InO₈Rb₃V₂ (P3̄m1) / r2SCAN / distance to the next valence band 0.00 eV